Simulation summary

At the r²SCAN level, AuCo₂Hf₅ [I4/mcm] shows an interband ε2 (0.5 eV) of 68, an interband ε2 (0.75 eV) of 47, an interband ε2 (1 eV) of 34, an interband ε2 (1.25 eV) of 30, an interband ε2 (1.5 eV) of 28 and an interband ε2 (2 eV) of 23. At the r²SCAN level, SnHfAs₂ [P6̄m2] shows an interband ε2 (3 eV) of 24 and an interband ε2 (5 eV) of 7.5. According to r²SCAN, SnPdPt₂ [P4/mmm] has an interband ε2 (3 eV) of 16 and an interband ε2 (5 eV) of 7.1. At the r²SCAN level, Cu₆PdGe₂ [Immm] shows an interband ε2 (3 eV) of 10 and an interband ε2 (5 eV) of 7.3. According to r²SCAN, Al₄Ga₄Mg₅ [I4/m] has an interband ε2 (3 eV) of 15 and an interband ε2 (5 eV) of 2.7. According to r²SCAN, FeZr₃Sc₃Sb₂ [P6̄2m] has an interband ε2 (0.5 eV) of 54, an interband ε2 (0.75 eV) of 43, an interband ε2 (1 eV) of 38, an interband ε2 (1.25 eV) of 26, an interband ε2 (1.5 eV) of 24 and an interband ε2 (2 eV) of 18. According to r²SCAN, Ga₅Cu₃Ca₂ [P4̄m2] has an interband ε2 (0.5 eV) of 31, an interband ε2 (0.75 eV) of 35, an interband ε2 (1 eV) of 43, an interband ε2 (1.25 eV) of 38, an interband ε2 (1.5 eV) of 26 and an interband ε2 (2 eV) of 25. According to r²SCAN, TiHf₂Ca₃As₆ [C2/m] has an interband ε2 (0.5 eV) of 2.3, an interband ε2 (0.75 eV) of 5.9, an interband ε2 (1 eV) of 16, an interband ε2 (1.25 eV) of 20, an interband ε2 (1.5 eV) of 17 and an interband ε2 (2 eV) of 11. At the r2SCAN+rVV10 level, La₃CSe₂ [C2/c] shows an interband ε2 (0.5 eV) of 10, an interband ε2 (0.75 eV) of 2.1, an interband ε2 (1 eV) of 1.2, an interband ε2 (1.25 eV) of 1.6, an interband ε2 (1.5 eV) of 2.4 and an interband ε2 (2 eV) of 5.4. At the r²SCAN level, PbZnYb [P6₃mc] shows an interband ε2 (3 eV) of 16 and an interband ε2 (5 eV) of 5.8. According to r²SCAN, Sn₃PtRh₄Sr₂ [P4̄m2] has an interband ε2 (3 eV) of 9.6 and an interband ε2 (5 eV) of 4.7. At the r²SCAN level, Sn₄ZnAg₃La₂ [P4̄m2] shows an interband ε2 (0.5 eV) of 29, an interband ε2 (0.75 eV) of 32, an interband ε2 (1 eV) of 23, an interband ε2 (1.25 eV) of 26, an interband ε2 (1.5 eV) of 25 and an interband ε2 (2 eV) of 23.